Q: What does r2SCAN give for monoclinic Cu2HgIn2S5 (C2)?
A: The G is 24 GPa and the Young's modulus is 65 GPa.

Task: estimate the r2SCAN result for Ag2HfS3 (Cmce).
Answer: G 22.4 GPa, Young's modulus 61.3 GPa, negative ratio of transverse to axial strain 0.37, mass density 6.68 g cm⁻³, modulus of hydrostatic compression 76.2 GPa and Ranganathan–Ostoja-Starzewski anisotropy index 0.93

Task: estimate the r2SCAN result for tetragonal Ni2RuAl3 (P4/mmm).
Answer: G 108 GPa, Young's modulus 271 GPa, negative ratio of transverse to axial strain 0.26, mass density 6.72 g cm⁻³, modulus of hydrostatic compression 187 GPa and Ranganathan–Ostoja-Starzewski anisotropy index 0.31

Task: estimate the r2SCAN+D4 result for rhombohedral GeAs2Te4 (R-3m).
Answer: G 27 GPa and Young's modulus 65 GPa

Q: What does r2SCAN give for tetragonal NdB4 (P4/mbm)?
A: The G is 160 GPa, the Young's modulus is 371 GPa, the negative ratio of transverse to axial strain is 0.16, the mass density is 5.77 g cm⁻³, the modulus of hydrostatic compression is 180 GPa and the Ranganathan–Ostoja-Starzewski anisotropy index is 0.11.
Experiment gives NdB4 (P4/mbm) a density of 5.83 g/cm³ (tetragonal).

Task: estimate the r2SCAN result for triclinic Dy2CuGe4O12 (P-1).
Answer: G 44.2 GPa, Young's modulus 116 GPa, negative ratio of transverse to axial strain 0.31, mass density 5.78 g cm⁻³, modulus of hydrostatic compression 94.2 GPa and Ranganathan–Ostoja-Starzewski anisotropy index 1.1

Q: What does r2SCAN give for hexagonal Ti4RhC2Se (P-6m2)?
A: The G is 84.0 GPa, the Young's modulus is 219 GPa, the negative ratio of transverse to axial strain is 0.31, the mass density is 6.33 g cm⁻³, the modulus of hydrostatic compression is 187 GPa and the Ranganathan–Ostoja-Starzewski anisotropy index is 0.73.

Q: What does r2SCAN+rVV10 give for BaP15 (P-1)?
A: The G is 18.5 GPa, the Young's modulus is 46.2 GPa, the negative ratio of transverse to axial strain is 0.25, the mass density is 2.82 g cm⁻³, the modulus of hydrostatic compression is 25.0 GPa and the Ranganathan–Ostoja-Starzewski anisotropy index is 4.2.